DFT results

AuPd₂Pt₄ in C2/m by DFT (r2SCAN) => elastic modulus c44 62.0 GPa, elastic modulus c55 43.4 GPa, elastic modulus c66 74.8 GPa, elastic modulus c15 -15.4 GPa, elastic modulus c25 5.8 GPa, elastic modulus c35 11.8 GPa
C₂NSc₂Y₂ in C2/m by DFT (r2SCAN) => unscreened plasma frequency 1.23 eV, square root of the mean-square Fermi velocity 3.24 ×10⁵ m/s, ρ·λ 111 ×10⁻¹⁶ Ω m², minimum plasma frequency 0.96 eV, ωp,max 1.43 eV, electrical resistivity times electron mean free path (ρ·λ) for transport along the best axis 85.0 ×10⁻¹⁶ Ω m²
F₂FeNbNiO₄ in Pm by r2SCAN+U => density 5.09 g/cm3, E_hull (compound itself excluded from the hull) 34 meV/atom
brownmillerite-type Ca₂FeMnO₅ by r2SCAN+U => minimum Fe–O interatomic distance 1.85 Å, minimum Mn–O interatomic distance 1.91 Å, minimum Ca–O interatomic distance 2.31 Å
CaCu₂Pb₂Sc in P-3m1 by hybrid DFT (HSE06) (remark: without LO-TO splitting) => maximum zone-center phonon frequency (no LO-TO splitting) 210 cm-1
C₄CuN₄Pd in Cmcm by r2SCAN+rVV10 => magnetic moment per atom 0.00 μ_B/atom
BaCaCrF7 in P2/c, (001) surface, ending in 3 F over Ba by r2SCAN+U => outward displacement of the outermost F atoms relative to the slab centre -0.03 Å
La3CuAg2In3 in P-62m by DFT (r2SCAN) => La-5d N(EF) per eV per La atom 0.96, La-4f N(EF) per eV per La atom 0.080, Cu-3d N(EF) per eV per Cu atom 0.053, Ag-4d N(EF) per eV per Ag atom 0.052, In-5s N(EF) per eV per In atom 0.028, In-5p N(EF) per eV per In atom 0.47
GaGe₂Na₅ in P2₁/m by HSE06+SOC => undoped electrical conductivity over relaxation time along the best-conducting direction at room temperature 0.0014 ×10¹⁸ per Ω m s, undoped electrical conductivity over relaxation time along the best-conducting direction at 600 K 0.16 ×10¹⁸ per Ω m s, undoped electrical conductivity over relaxation time along the best-conducting direction at 900 K 0.97 ×10¹⁸ per Ω m s, undoped electrical conductivity normalised by relaxation time τ (second principal axis, 300 K) 0.0014 ×10¹⁸ per Ω m s, undoped electrical conductivity normalised by relaxation time τ (second principal axis, 600 K) 0.15 ×10¹⁸ per Ω m s, undoped electrical conductivity normalised by relaxation time τ (second principal axis, 900 K) 0.85 ×10¹⁸ per Ω m s
spinel Mn2TiO4 in Fd-3m by r2SCAN+U => density 4.53 g/cm3 [experiment: density = 4.49 g/cm³ (β, cubic spinel, X-ray density)]
Ir₂MgRuY₃Zn₂ in Amm2 by DFT (r2SCAN) => calculated energy band gap 0.00 eV
In0.5Al0.125Ga0.375P/GaAs on GaAs(110) by HSE06+SOC => electron barrier from In₀.₅Al₀.₁₂₅Ga₀.₃₇₅P into GaAs -0.241 eV, hole barrier from In₀.₅Al₀.₁₂₅Ga₀.₃₇₅P into GaAs -0.536 eV, calculated band gap of In₀.₅Al₀.₁₂₅Ga₀.₃₇₅P 2.082 eV, calculated band gap of GaAs 1.304 eV